| formula | symmetry | case | functional | remark | result | experiment |
|---|---|---|---|---|---|---|
| Ti5TaSn2 | I4/mmm | - | DFT-r2SCAN | - | elastic constant (C11) 213 GPa; elastic constant (C12) 72.4 GPa; elastic constant (C13) 92.2 GPa; elastic constant (C33) 210 GPa; elastic constant (C44) 74.3 GPa; elastic constant (C66) 5.4 GPa | - |
| BiAg2BaSb | P4/nmm, tetragonal | - | r²SCAN+rVV10 | - | reflectance (450 nm) 47 %; reflectance (550 nm) 41 %; reflectance (633 nm) 36 %; reflectance (650 nm) 35 % | - |
| CoThBN | P4/nmm, tetragonal | - | DFT-r2SCAN | - | electrons per atom (filled shells, Th 6d) 2.2; band centre from the Fermi level (filled shells, Th 6d) -3.72 eV; electrons per atom (filled shells, Th 5f) 0.6; band centre from the Fermi level (filled shells, Th 5f) -2.85 eV; electrons per atom (filled shells, Co 3d) 7.8; band centre from the Fermi level (filled shells, Co 3d) -2.13 eV | - |
| Au3BaSi | P4/nmm, tetragonal | - | DFT-r2SCAN | - | shear modulus 24.8 GPa; Young's modulus 67.4 GPa; Poisson ratio 0.36; density 11 g/cm³; hydrostatic bulk modulus 77.6 GPa; universal anisotropy index 1.0 | - |
| TlSbP2Se6 | P21, monoclinic | - | r²SCAN+rVV10 shifted to the HSE06 gap | - | refractive index at 589 nm (along b) 3.37; refractive index at 589 nm (at 7° from a) 3.48; refractive index at 589 nm (nearly perpendicular to the ab plane) 3.81 | - |
| Zr2HfCN2 | Imm2, orthorhombic | - | PET-OMAD-S (machine-learned potential) | - | lowest optical phonon at the zone centre (negative if imaginary) 155.4 cm⁻¹ | - |
| BaSb2B4O12 | C2/c, monoclinic | at 300 K | DFT-r2SCAN | - | cubic forces at classical thermal displacements percent of harmonic 13; four phonon percent of heat carrying phonons scattering 14; tunnelling percent of conductivity 13 | - |
| cubic V3Sn(110) on top of tetragonal InGaP2(100) [zincblende (110)] | - | - | r²SCAN+rVV10 | - | shortest distance across 2.26 Å; interface dipole -0.85 eV | - |
| OsCe3 | Pnma, orthorhombic | - | DFT-r2SCAN | - | mean Bader basin volume (Ce) 27.6 Å³; mean Bader basin volume (Os) 30.4 Å³ | - |
| GaBiO3 | R-3, rhombohedral | - | r²SCAN+rVV10 | - | elastic constant (C11) 195 GPa; elastic constant (C12) 74.4 GPa; elastic constant (C13) 28.2 GPa; elastic constant (C33) 26.9 GPa; elastic constant (C44) 26.2 GPa; elastic constant (C14) 7.2 GPa | - |
| MgCrZr2N4 | I-4m2 | - | DFT-r2SCAN | - | magnetic moment 0.35 μB/atom | - |
| AuCo2Ti3 | P4/mmm, tetragonal | - | DFT-r2SCAN | - | mean Bader charge (Ti) 1.29 e; mean Bader charge (Co) -1.32 e; mean Bader charge (Au) -1.22 e | - |
| ZnMg2Ba | Cmcm, orthorhombic | - | DFT-r2SCAN | - | quadrupole coupling size (Mg) 4.92 MHz; highest NQR line (Mg) 1.43 MHz; field gradient Vzz (Zn) 3.34 ×10²¹ V/m²; field gradient's asymmetry (Zn) 0.24; quadrupole coupling size (Zn) 9.86 MHz; highest NQR line (Zn) 2.92 MHz | - |
| 1:2 ordered perovskite Nb2MgBa3O9 | - | (01-12)-oriented surface, terminated by half a layer of O, with BaNbO beneath, from the bulk band edges | DFT-r2SCAN | - | surface electron affinity 2.40 eV | - |
| Cu3Au-type HfIr3(110)/orthorhombic ScAlN2(110) [wurtzite (10-10)] interface | - | - | r²SCAN+rVV10 with HSE06 band edges | this method failed a lab check: a barrier's change between two metals on one substrate | electron barrier 2.14 eV; hole barrier 2.07 eV | - |
| CsAlF4 | P-62m | - | DFT-r2SCAN | - | energy above hull 0.0 meV/atom; cohesive energy 4.95 eV/atom; density 4.07 g/cm³ | - |
| ZnAuPt2Sc4 | R-3m, rhombohedral | - | DFT-r2SCAN | - | resistivity times mean free path along worst axis 14.4 ×10⁻¹⁶ Ω m² | - |
| C12H10MnN2O6 | C2/c, monoclinic | - | r²SCAN+rVV10 | - | nearest neighbours (H–O) 0.98 Å; nearest neighbours (H–C) 1.08 Å; nearest neighbours (C–O) 1.26 Å; nearest neighbours (N–C) 1.33 Å; nearest neighbours (C–C) 1.38 Å; nearest neighbours (Mn–O) 2.13 Å | - |
| LiMnFeF6 | P321 | (11-20) surface, ending in half a plane of F over Li, from the bulk band edges | DFT-HSE06 | - | surface electron affinity 4.64 eV | - |
| TaTlO4 | P2/c, monoclinic | - | vdW-DF3-opt2 | - | electron effective mass 0.61 m_e | - |
| Pd4EuNa | F-43m, cubic | - | DFT-r2SCAN | - | reflectance (450 nm) 54 %; reflectance (550 nm) 58 %; reflectance (633 nm) 57 %; reflectance (650 nm) 57 % | - |
| Zn2La3Sb3O14 | R-3m, rhombohedral | free holes | r²SCAN+SOC | - | Seebeck coefficient at 300 K (doping 1e+18 per cm³) 646 μV/K; Seebeck coefficient at 300 K (doping 1e+19 per cm³) 448 μV/K; Seebeck coefficient at 300 K (doping 1e+20 per cm³) 255 μV/K; Seebeck coefficient at 300 K (doping 1e+21 per cm³) 97 μV/K | - |
| cubic CaO(100) on top of B2 TlCl(100) | - | - | r²SCAN+rVV10 | - | work of separation 0.26 J/m²; shortest distance across 2.98 Å; interface dipole -0.18 eV | - |
| InCaF5 | C2/c, monoclinic | H in an interstitial position, in the growth that favours it most | r²SCAN with HSE06 band edges | - | formation energy with Fermi level in mid gap 0.03 eV | - |
| Mn5Rh3 | Cmmm | - | DFT-r2SCAN | - | interband ε2 (0.5 eV) 55; interband ε2 (0.75 eV) 38; interband ε2 (1 eV) 30; interband ε2 (1.25 eV) 33; interband ε2 (1.5 eV) 36; interband ε2 (2 eV) 32 | - |
| Hf2Cu2Ga3 | Cmcm | - | DFT-r2SCAN | - | formation energy -0.41 eV/atom | - |
| Cm3NbO7 | Cmcm | - | r²SCAN shifted to the HSE06 gap | - | refractive index at long wavelengths 2.18; electronic permittivity 4.76; refractive index at 589 nm 2.24; birefringence at long wavelengths 0.059; birefringence at 589 nm 0.069; Abbe number 26 | - |
| BaBi4Ti4O15 | I4/mmm | - | DFT-HSE06 | - | computed band gap 3.07 eV | BaBi4Ti4O15 (orthorhombic Aurivillius, Cmc21): optical gap 3.2 eV (direct, UV-vis absorption) |
| ordered Hf0.5Zr0.5O2 | I41md, tetragonal | - | DFT-r2SCAN | - | electron effective mass 1.00 m_e | - |
| α-Bi2Pd | - | - | DFT-r2SCAN | - | interband ε2 (0.5 eV) 81; interband ε2 (0.75 eV) 59; interband ε2 (1 eV) 46; interband ε2 (1.25 eV) 39; interband ε2 (1.5 eV) 35; interband ε2 (2 eV) 28 | - |
| Ba2Sc2O5 | Pbam | - | DFT-r2SCAN | - | depth of the self-trapped hole's level 1.35 eV; hole self-trapping energy 0.513 eV | - |
| YCo | P63/mmc | on the lattice of YRu | DFT-HSE06 | - | density of states within about 0.2 eV of the Fermi level 0.545 states/eV per atom; spin polarisation near the Fermi level -16.01 %; largest spin moment on one atom 1.750 μB | - |